(110)-oriented Sc₃Ru₄Bi surface (Im3̄m)
functional: RPBE
remark: on the ScRu side of (110), nearest to Ru
Ea(N₂(g) dissociative adsorption, RPBE): 0.11 eV